First-principles data

Rb2Pd4U6Se17 (P4/mnc, No. 128) by r2SCAN+rVV10 -> magnetisation μ0M 0.18 T
Rb3MgPa3S8 (R-3m) by r2SCAN+rVV10 -> magnetisation μ0M 0.11 T, spin polarization at EF 100 %
Ca4PdSn (C2/c, No. 15) by r²SCAN -> magnetisation μ0M 0.017 T, spin polarization at EF 15 %
NiPt3 (Pmmm) by r²SCAN -> magnetisation μ0M 0.42 T, spin polarization at EF -50 %
NaSrNpBr6 (P-31c) by r2SCAN+rVV10 -> magnetisation μ0M 0.15 T
Li2Y2PaSe6 (C2/m, No. 12) by r2SCAN+rVV10 -> magnetisation μ0M 0.042 T
ScMg3 (P4/mmm, No. 123) by r²SCAN -> magnetisation μ0M 0.080 T, spin polarization at EF 24 %
YZr (Pmmn, No. 59) by r²SCAN -> magnetisation μ0M 0.037 T, spin polarization at EF 5 %
Cs4KHg3F12 (Im-3m, No. 229) by r²SCAN -> magnetisation μ0M 0.029 T, spin polarization at EF -99 %
BaLa2Mn2O7 (I4/mmm, No. 139) by r2SCAN+U -> magnetisation μ0M 0.58 T, spin polarization at EF 100 %
Ni4PdCu (C2/m, No. 12) by r²SCAN -> magnetisation μ0M 0.53 T, spin polarization at EF -76 %
UPu6O12 (R-3, No. 148) by r2SCAN+U -> magnetisation μ0M 1.20 T, spin polarization at EF 100 %
CoP2O7 (P21/c) by r2SCAN+U -> magnetisation μ0M 0.10 T
Rb2AgPuCl6 (I4/m, No. 87) by r2SCAN+U -> magnetisation μ0M 0.19 T
Zr6CoGe2 (P-62m, No. 189) by r²SCAN -> magnetisation μ0M 0.062 T, spin polarization at EF -12 %
CePu2O4 (Fd-3m, No. 227) by r2SCAN+U -> magnetisation μ0M 1.10 T, spin polarization at EF 92 %
Pa4PSe2S (P2/m, No. 10) by r²SCAN -> magnetisation μ0M 0.13 T, spin polarization at EF 44 %
Nb4Co2N (Fd-3m, No. 227) by r²SCAN -> magnetisation μ0M 0.36 T, spin polarization at EF -74 %
AgCo2F12 (P-1, No. 2) by r2SCAN+U+rVV10 -> magnetisation μ0M 0.58 T
C9H18Cu2N7 (P-1, No. 2) by r2SCAN+rVV10 -> magnetisation μ0M 0.036 T
HfZrCo2 (Cmcm) by r²SCAN -> magnetisation μ0M 0.35 T, spin polarization at EF 58 %
CoNi (P-3m1, No. 164) by r²SCAN -> magnetisation μ0M 1.38 T, spin polarization at EF -63 % [experiment: CoNi (Fm-3m): saturation moment per atom = 1.2 μB (extrapolated to 0 K and infinite field, magnetic induction)]
CrSnGeO6 (P42nm) by r2SCAN+U -> magnetisation μ0M 0.25 T
LaCo4Ge2 (P42/mnm, No. 136) by r²SCAN -> magnetisation μ0M 0.65 T, spin polarization at EF -36 %